- La$_3$As$_2$Te (Immm, No. 71): r2SCAN+rVV10 energy above the hull (EAH) 20 meV per atom, cohesive energy (E$_{coh}$) 5.43 eV per atom, total density of states (TDOS) at E$_F$ 0.33 per eV per atom, Sommerfeld constant without mass enhancement 4.62 mJ/(mol K²), ρ$_{calc}$ 6.24 g cm⁻³, ΔE$_f$ with SOC -1.876 eV per atom
- TaNbNiPt (P4mm): r2SCAN energy above the hull (EAH) 82 meV per atom, cohesive energy (E$_{coh}$) 6.61 eV per atom, total density of states (TDOS) at E$_F$ 0.50 per eV per atom, Sommerfeld constant without mass enhancement 4.72 mJ/(mol K²), ρ$_{calc}$ 14.06 g cm⁻³, ΔE$_f$ with SOC -0.422 eV per atom
- La$_4$SiTe$_2$S (P2/m, No. 10): r2SCAN+rVV10 energy above the hull (EAH) 11 meV per atom, cohesive energy (E$_{coh}$) 5.51 eV per atom, total density of states (TDOS) at E$_F$ 0.42 per eV per atom, Sommerfeld constant without mass enhancement 7.92 mJ/(mol K²), ρ$_{calc}$ 5.88 g cm⁻³, ΔE$_f$ with SOC -1.785 eV per atom
- cesium iodate (CsIO3) (Pmn2$_1$, No. 31): r2SCAN lattice vibrational entropy at 50 K 29.5 J/(mol K), lattice vibrational entropy at 100 K 69.5 J/(mol K), lattice vibrational entropy at 200 K 125.0 J/(mol K), lattice vibrational entropy at 298 K 164.0 J/(mol K), lattice vibrational entropy at 600 K 241.5 J/(mol K), lattice vibrational entropy at 1000 K 302.5 J/(mol K) [lab value: CsIO3 (phase not stated): standard entropy 40 cal/(mol K) (298 K)]
- NbTaBa$_2$O$_6$ (Fm-3m, No. 225): r2SCAN energy above the hull (EAH) 18 meV per atom, cohesive energy (E$_{coh}$) 6.69 eV per atom, total density of states (TDOS) at E$_F$ 0.29 per eV per atom, Sommerfeld constant without mass enhancement 6.8 mJ/(mol K²), ρ$_{calc}$ 7.77 g cm⁻³, ΔE$_f$ with SOC -3.139 eV per atom
- Cu$_6$Zr$_5$Sc (Immm, No. 71): r2SCAN energy above the hull (EAH) 39 meV per atom, cohesive energy (E$_{coh}$) 4.80 eV per atom, total density of states (TDOS) at E$_F$ 0.60 per eV per atom, Sommerfeld constant without mass enhancement 16.9 mJ/(mol K²), ρ$_{calc}$ 7.08 g cm⁻³
- NaRhUSe3 (Cmcm): r2SCAN energy above the hull (EAH) 108 meV per atom, cohesive energy (E$_{coh}$) 4.41 eV per atom, total density of states (TDOS) at E$_F$ 0.39 per eV per atom, Sommerfeld constant without mass enhancement 5.46 mJ/(mol K²), ρ$_{calc}$ 7.06 g cm⁻³, ΔE$_f$ with SOC -1.162 eV per atom
- MoTaS$_3$Se (Pmc2$_1$, No. 26): PBEsol+DMFT Sommerfeld parameter γ 5.988 mJ/(mol K²)
- V$_3$Ge$_5$ (Pnna, No. 52): r2SCAN energy above the hull (EAH) 128 meV per atom, cohesive energy (E$_{coh}$) 4.30 eV per atom, total density of states (TDOS) at E$_F$ 0.41 per eV per atom, Sommerfeld constant without mass enhancement 7.68 mJ/(mol K²), ρ$_{calc}$ 6.88 g cm⁻³
- SnLa$_8$Sb$_5$ (I-4, No. 82): ab initio molecular dynamics (r2SCAN+rVV10, at a learned potential's melting point) ΔH$_{fus}$ (AIMD) 382 kJ/mol, relative volume change upon fusion 5.0 %, solid-phase volume V$_s$ at the calculated T$_m$ (AIMD) 35.55 Å³ per atom, melt density from ab initio molecular dynamics at the calculated melting temperature 5.84 g cm⁻³, mean self-diffusion coefficient D of the liquid at the calculated melting temperature from ab initio molecular dynamics 1.4 10⁻⁵ cm²/s, DFT-MD melt DOS(E$_F$) at the computed melting point 0.90 per eV and atom
- OsAg$_3$Br$_9$ (Cc, No. 9): r2SCAN+rVV10 energy above the hull (EAH) 44 meV per atom, cohesive energy (E$_{coh}$) 2.69 eV per atom, total density of states (TDOS) at E$_F$ 0.38 per eV per atom, Sommerfeld constant without mass enhancement 11.6 mJ/(mol K²), ρ$_{calc}$ 5.54 g cm⁻³, ΔE$_f$ with SOC -0.269 eV per atom
- Ga$_4$Zn$_4$Ba$_3$ (Immm, No. 71): r2SCAN energy above the hull (EAH) 62 meV per atom, cohesive energy (E$_{coh}$) 2.49 eV per atom, total density of states (TDOS) at E$_F$ 0.67 per eV per atom, Sommerfeld constant without mass enhancement 17.3 mJ/(mol K²), ρ$_{calc}$ 5.64 g cm⁻³
- Zn$_{11}$AuY (C2/m, No. 12): r2SCAN energy above the hull (EAH) 21 meV per atom, cohesive energy (E$_{coh}$) 2.06 eV per atom, total density of states (TDOS) at E$_F$ 0.25 per eV per atom, Sommerfeld constant without mass enhancement 7.7 mJ/(mol K²), ρ$_{calc}$ 8.28 g cm⁻³, ΔE$_f$ with SOC -0.243 eV per atom
- Mg3Co2In7 (C2/c): r2SCAN energy above the hull (EAH) 36 meV per atom, cohesive energy (E$_{coh}$) 2.66 eV per atom, total density of states (TDOS) at E$_F$ 0.35 per eV per atom, Sommerfeld constant without mass enhancement 10.0 mJ/(mol K²), ρ$_{calc}$ 6.47 g cm⁻³
- OsTi (R-3m, No. 166): PBEsol average linear thermal expansion coefficient at room temperature 5.577 ppm/°C, macroscopic Grüneisen parameter at room temperature 1.712, C$_p$(300 K) 46.02 J/(mol K), standard entropy at 298.15 K 55.04 J/(mol K)
- NiTi$_2$B$_2$ (Cmmm, No. 65): PBEsol, quasi-harmonic to first order, at constant pressure, with the electrons' part, if any molar heat capacity C$_p$ at room temperature using the PBEsol functional 95.5 J/(mol K)
- AgPt$_3$Sr$_2$Si$_4$ (P-4m2, No. 115): r2SCAN energy above the hull (EAH) 35 meV per atom, cohesive energy (E$_{coh}$) 5.02 eV per atom, total density of states (TDOS) at E$_F$ 0.40 per eV per atom, Sommerfeld constant without mass enhancement 9.5 mJ/(mol K²), ρ$_{calc}$ 8.71 g cm⁻³, ΔE$_f$ with SOC -0.797 eV per atom
- non-crystalline Si$_{52}$B$_7$N$_{23}$H$_{18}$ (density 2.011 g/cm³): r2SCAN+rVV10 (remark: a learned potential made the glass) lattice vibrational entropy at room temperature 1.67 k_B per atom, phonon zero-point energy 114 meV per atom
- HfZr3As4 (P3m1): r2SCAN energy above the hull (EAH) 0.0 meV per atom, cohesive energy (E$_{coh}$) 5.65 eV per atom, total density of states (TDOS) at E$_F$ 0.33 per eV per atom, Sommerfeld constant without mass enhancement 6.16 mJ/(mol K²), ρ$_{calc}$ 7.68 g cm⁻³, ΔE$_f$ with SOC -1.289 eV per atom
- B20 rhodium silicide (RhSi): PBEsol lowest Γ-point phonon frequency excluding acoustic modes (imaginary reported as negative) 116.7 cm^-1, average linear thermal expansion coefficient at room temperature 8.772 ppm/°C, macroscopic Grüneisen parameter at room temperature 2.270, C$_p$(300 K) 45.00 J/(mol K), standard entropy at 298.15 K 50.20 J/(mol K)
- Zn$_3$MgO$_4$ (Cm, No. 8): first-order quasi-harmonic phonons in HSE06 (with r2SCAN's k-mesh correction) coefficient of linear thermal expansion α$_L$ at room temperature, averaged over directions (HSE06 hybrid functional) 4.9 ppm/°C, mean linear thermal expansion coefficient from 300 to 1000 K calculated with HSE06 6.6 ppm/°C, average Grüneisen parameter at room temperature (HSE06) 0.74, rate of pressure rise with temperature at constant volume (HSE06, 300 K) 2.00 MPa/K, HSE06 bulk modulus (Reuss average) at room temperature 135.3 GPa, C$_p$(300 K) from HSE06 156.8 J/(mol K)
- AlRuZr$_4$C$_2$(11-20) surface (P-6m2, No. 187), 6.5 Å thick film: PBEsol+DMFT Sommerfeld parameter γ 8.656 mJ/(mol K²)
- Ni$_8$MgCa$_3$ (R3m, No. 160): r2SCAN energy above the hull (EAH) 4 meV per atom, cohesive energy (E$_{coh}$) 3.89 eV per atom, total density of states (TDOS) at E$_F$ 0.74 per eV per atom, Sommerfeld constant without mass enhancement 21.0 mJ/(mol K²), ρ$_{calc}$ 5.87 g cm⁻³
- Al$_5$Ag$_4$ (Cm, No. 8): r2SCAN energy above the hull (EAH) 37 meV per atom, cohesive energy (E$_{coh}$) 3.27 eV per atom, total density of states (TDOS) at E$_F$ 0.30 per eV per atom, Sommerfeld constant without mass enhancement 6.30 mJ/(mol K²), ρ$_{calc}$ 6.36 g cm⁻³